Simulation summary

| compound | space group | functional | result |
|---|---|---|---|
| rhombohedral SrRh2IrGa4 | R-3m | r2SCAN | zz component of the Sr electric-field-gradient tensor in its principal axis system -0.56 ×10²¹ V/m²; Sr quadrupolar asymmetry parameter ηQ 0.00; Sr quadrupolar coupling constant CQ (absolute value) 4.11 MHz; max. NQR freq. (Sr) 0.685 MHz; zz component of the Rh electric-field-gradient tensor in its principal axis system -1.22 ×10²¹ V/m²; Rh quadrupolar asymmetry parameter ηQ 0.00 |
| monoclinic Ba6BiSb2P | P2_1/c | r2SCAN+rVV10 | zz component of the Bi electric-field-gradient tensor in its principal axis system 22.9 ×10²¹ V/m²; Bi quadrupolar asymmetry parameter ηQ 0.30; Bi quadrupolar coupling constant CQ (absolute value) 234 MHz; max. NQR freq. (Bi) 38.7 MHz; zz component of the Sb electric-field-gradient tensor in its principal axis system -6.98 ×10²¹ V/m²; Sb quadrupolar asymmetry parameter ηQ 0.62 |
| sulvanite Cu3NbSe4 | P-43m | r2SCAN | zz component of the Cu electric-field-gradient tensor in its principal axis system -1.47 ×10²¹ V/m²; Cu quadrupolar asymmetry parameter ηQ 0.00; Cu quadrupolar coupling constant CQ (absolute value) 7.83 MHz; max. NQR freq. (Cu) 3.91 MHz; zz component of the Nb electric-field-gradient tensor in its principal axis system 0.00 ×10²¹ V/m²; zz component of the Se electric-field-gradient tensor in its principal axis system -7.36 ×10²¹ V/m² |
| tetragonal YBi2O4F | P4/mmm | r2SCAN | zz component of the O electric-field-gradient tensor in its principal axis system -6.78 ×10²¹ V/m²; O quadrupolar asymmetry parameter ηQ 0.86; O quadrupolar coupling constant CQ (absolute value) 4.20 MHz; max. NQR freq. (O) 1.14 MHz; zz component of the F electric-field-gradient tensor in its principal axis system -0.92 ×10²¹ V/m²; F quadrupolar asymmetry parameter ηQ 0.00 |
| scheelite-type CaSeO4 | - | r2SCAN | zz component of the Ca electric-field-gradient tensor in its principal axis system -0.104 ×10²¹ V/m²; Ca quadrupolar asymmetry parameter ηQ 0.00; Ca quadrupolar coupling constant CQ (absolute value) 0.103 MHz; max. NQR freq. (Ca) 0.022 MHz; zz component of the Se electric-field-gradient tensor in its principal axis system 1.76 ×10²¹ V/m²; Se quadrupolar asymmetry parameter ηQ 0.00 |
| tetragonal La3MnPd12 | P4/mmm | r2SCAN | zz component of the Mn electric-field-gradient tensor in its principal axis system -0.07 ×10²¹ V/m²; Mn quadrupolar asymmetry parameter ηQ 0.22; Mn quadrupolar coupling constant CQ (absolute value) 0.522 MHz; max. NQR freq. (Mn) 0.155 MHz |
| tetragonal Cs2PaOBr5 | I4mm | r2SCAN+rVV10 | zz component of the O electric-field-gradient tensor in its principal axis system -2.41 ×10²¹ V/m²; O quadrupolar asymmetry parameter ηQ 0.00; O quadrupolar coupling constant CQ (absolute value) 1.49 MHz; max. NQR freq. (O) 0.447 MHz |
| orthorhombic BaLaAgTe2Se | Cmcm | r2SCAN+rVV10 | zz component of the Ag electric-field-gradient tensor in its principal axis system -1.87 ×10²¹ V/m²; Ag quadrupolar asymmetry parameter ηQ 0.28; zz component of the Ba electric-field-gradient tensor in its principal axis system -1.81 ×10²¹ V/m²; Ba quadrupolar asymmetry parameter ηQ 0.35; Ba quadrupolar coupling constant CQ (absolute value) 10.3 MHz; max. NQR freq. (Ba) 5.26 MHz |
| triclinic C26H29NO6 | P1 | r2SCAN+rVV10 | zz component of the N electric-field-gradient tensor in its principal axis system -4.42 ×10²¹ V/m²; N quadrupolar asymmetry parameter ηQ 0.12; N quadrupolar coupling constant CQ (absolute value) 2.18 MHz; max. NQR freq. (N) 1.70 MHz |
| monoclinic C7H4N4O3Zn | P2_1/c | r2SCAN+rVV10 | zz component of the Zn electric-field-gradient tensor in its principal axis system 5.95 ×10²¹ V/m²; Zn quadrupolar asymmetry parameter ηQ 0.76; Zn quadrupolar coupling constant CQ (absolute value) 17.5 MHz; max. NQR freq. (Zn) 4.82 MHz |
| monoclinic RuRh3Pt4 | C2/m | r2SCAN | zz component of the Ru electric-field-gradient tensor in its principal axis system -0.62 ×10²¹ V/m²; Ru quadrupolar coupling constant CQ (absolute value) 6.87 MHz; max. NQR freq. (Ru) 2.06 MHz |
| hexagonal Mg2RhSi | P6_3/mmc | r2SCAN | zz component of the Mg electric-field-gradient tensor in its principal axis system -0.05 ×10²¹ V/m²; Mg quadrupolar asymmetry parameter ηQ 0.00; Mg quadrupolar coupling constant CQ (absolute value) 0.264 MHz; max. NQR freq. (Mg) 0.079 MHz; zz component of the Rh electric-field-gradient tensor in its principal axis system -0.69 ×10²¹ V/m²; Rh quadrupolar asymmetry parameter ηQ 0.00 |
| sinoite (Si2ON2) | - | r2SCAN | zz component of the Si electric-field-gradient tensor in its principal axis system -0.74 ×10²¹ V/m²; Si quadrupolar asymmetry parameter ηQ 0.73; zz component of the O electric-field-gradient tensor in its principal axis system 8.94 ×10²¹ V/m²; O quadrupolar asymmetry parameter ηQ 0.07; O quadrupolar coupling constant CQ (absolute value) 5.53 MHz; max. NQR freq. (O) 1.66 MHz |
| monoclinic La4TeSeS2 | P2/m | r2SCAN+rVV10 | zz component of the Te electric-field-gradient tensor in its principal axis system 1.17 ×10²¹ V/m²; Te quadrupolar asymmetry parameter ηQ 0.78; zz component of the Se electric-field-gradient tensor in its principal axis system 0.82 ×10²¹ V/m²; Se quadrupolar asymmetry parameter ηQ 0.74 |
| triclinic C10H9N3O2S | P-1 | r2SCAN+rVV10 | zz component of the S electric-field-gradient tensor in its principal axis system 5.04 ×10²¹ V/m²; S quadrupolar asymmetry parameter ηQ 0.07; S quadrupolar coupling constant CQ (absolute value) 8.46 MHz; max. NQR freq. (S) 4.24 MHz |
| monoclinic ZnInGaTe2Se2 | C2 | r2SCAN+rVV10 | zz component of the Zn electric-field-gradient tensor in its principal axis system 0.84 ×10²¹ V/m²; Zn quadrupolar asymmetry parameter ηQ 0.38; Zn quadrupolar coupling constant CQ (absolute value) 2.47 MHz; max. NQR freq. (Zn) 0.721 MHz; zz component of the In electric-field-gradient tensor in its principal axis system -2.55 ×10²¹ V/m²; In quadrupolar asymmetry parameter ηQ 0.33 |
| orthorhombic ZrV2Mo | Immm | r2SCAN | zz component of the Zr electric-field-gradient tensor in its principal axis system -5.59 ×10²¹ V/m²; Zr quadrupolar asymmetry parameter ηQ 0.02; Zr quadrupolar coupling constant CQ (absolute value) 23.8 MHz; max. NQR freq. (Zr) 7.14 MHz; zz component of the V electric-field-gradient tensor in its principal axis system 0.47 ×10²¹ V/m²; V quadrupolar asymmetry parameter ηQ 0.25 |
| L10 PtZn | P4/mmm | r2SCAN | zz component of the Zn electric-field-gradient tensor in its principal axis system -2.16 ×10²¹ V/m²; Zn quadrupolar asymmetry parameter ηQ 0.00; Zn quadrupolar coupling constant CQ (absolute value) 6.38 MHz; max. NQR freq. (Zn) 1.91 MHz |
| Na2CeCl5 | Cmcm | r2SCAN+U | zz component of the Na electric-field-gradient tensor in its principal axis system 0.155 ×10²¹ V/m²; Na quadrupolar asymmetry parameter ηQ 0.40; Na quadrupolar coupling constant CQ (absolute value) 0.389 MHz; max. NQR freq. (Na) 0.200 MHz |
| Ca6PdAg | I4/mmm | r2SCAN | zz component of the Ag electric-field-gradient tensor in its principal axis system -1.22 ×10²¹ V/m²; Ag quadrupolar asymmetry parameter ηQ 0.00 |
| tetragonal Ac2MgGeO6 | P4/mmm | r2SCAN | zz component of the Mg electric-field-gradient tensor in its principal axis system -2.49 ×10²¹ V/m²; Mg quadrupolar asymmetry parameter ηQ 0.00; Mg quadrupolar coupling constant CQ (absolute value) 12.0 MHz; max. NQR freq. (Mg) 3.59 MHz; zz component of the Ac electric-field-gradient tensor in its principal axis system -4.94 ×10²¹ V/m²; Ac quadrupolar asymmetry parameter ηQ 0.18 |
| monoclinic KIrV2O8 | C2/m | r2SCAN | zz component of the K electric-field-gradient tensor in its principal axis system -1.72 ×10²¹ V/m²; K quadrupolar asymmetry parameter ηQ 0.39; K quadrupolar coupling constant CQ (absolute value) 2.50 MHz; max. NQR freq. (K) 1.28 MHz; zz component of the V electric-field-gradient tensor in its principal axis system 1.97 ×10²¹ V/m²; V quadrupolar asymmetry parameter ηQ 0.71 |
| orthorhombic Y5Rh5Ga | Cmcm | r2SCAN | zz component of the Ga electric-field-gradient tensor in its principal axis system 13.0 ×10²¹ V/m²; Ga quadrupolar asymmetry parameter ηQ 0.44; Ga quadrupolar coupling constant CQ (absolute value) 53.9 MHz; max. NQR freq. (Ga) 27.8 MHz |
| Sr2MgAu2 | C2/m | r2SCAN | zz component of the Mg electric-field-gradient tensor in its principal axis system 0.33 ×10²¹ V/m²; Mg quadrupolar asymmetry parameter ηQ 0.29; Mg quadrupolar coupling constant CQ (absolute value) 1.61 MHz; max. NQR freq. (Mg) 0.476 MHz |
| Cs2Rb2PtO4 | C2/m | r2SCAN | zz component of the Cs electric-field-gradient tensor in its principal axis system 15.4 ×10²¹ V/m²; Cs quadrupolar asymmetry parameter ηQ 0.67; Cs quadrupolar coupling constant CQ (absolute value) 1.27 MHz; max. NQR freq. (Cs) 0.260 MHz; zz component of the Rb electric-field-gradient tensor in its principal axis system 7.91 ×10²¹ V/m²; Rb quadrupolar asymmetry parameter ηQ 0.80 |
| tetragonal Sc2FeNiC | P4/mmm | r2SCAN | zz component of the Sc electric-field-gradient tensor in its principal axis system -8.15 ×10²¹ V/m²; Sc quadrupolar asymmetry parameter ηQ 0.24; Sc quadrupolar coupling constant CQ (absolute value) 43.4 MHz; max. NQR freq. (Sc) 9.24 MHz; zz component of the Fe electric-field-gradient tensor in its principal axis system -11.7 ×10²¹ V/m²; Fe quadrupolar asymmetry parameter ηQ 0.00 |
| tetragonal YPt6Sb | P4/mmm | r2SCAN | zz component of the Y electric-field-gradient tensor in its principal axis system 0.98 ×10²¹ V/m²; Y quadrupolar asymmetry parameter ηQ 0.00; zz component of the Sb electric-field-gradient tensor in its principal axis system 0.30 ×10²¹ V/m²; Sb quadrupolar asymmetry parameter ηQ 0.00; Sb quadrupolar coupling constant CQ (absolute value) 3.90 MHz; max. NQR freq. (Sb) 1.17 MHz |
| tetragonal Hf3Ir5B2 | P4/mbm | r2SCAN | zz component of the B electric-field-gradient tensor in its principal axis system -0.44 ×10²¹ V/m²; B quadrupolar coupling constant CQ (absolute value) 0.429 MHz; max. NQR freq. (B) 0.215 MHz |
| orthorhombic ScTi2Ir2 | Cmcm | r2SCAN | zz component of the Sc electric-field-gradient tensor in its principal axis system -1.64 ×10²¹ V/m²; Sc quadrupolar asymmetry parameter ηQ 0.20; Sc quadrupolar coupling constant CQ (absolute value) 8.71 MHz; max. NQR freq. (Sc) 1.86 MHz |
| Ag4BiF8 | R-3m | r2SCAN | zz component of the Bi electric-field-gradient tensor in its principal axis system -9.70 ×10²¹ V/m²; Bi quadrupolar asymmetry parameter ηQ 0.00; Bi quadrupolar coupling constant CQ (absolute value) 98.9 MHz; max. NQR freq. (Bi) 16.5 MHz |
| monoclinic ZrTi2Ni2Pd2As4 | Pm | r2SCAN | zz component of the Zr electric-field-gradient tensor in its principal axis system 4.80 ×10²¹ V/m²; Zr quadrupolar asymmetry parameter ηQ 0.64; Zr quadrupolar coupling constant CQ (absolute value) 20.4 MHz; max. NQR freq. (Zr) 5.73 MHz |
| orthorhombic Ba2Zn5Sn3 | Ibam | r2SCAN | zz component of the Ba electric-field-gradient tensor in its principal axis system 3.86 ×10²¹ V/m²; Ba quadrupolar asymmetry parameter ηQ 0.06; Ba quadrupolar coupling constant CQ (absolute value) 22.0 MHz; max. NQR freq. (Ba) 11.0 MHz |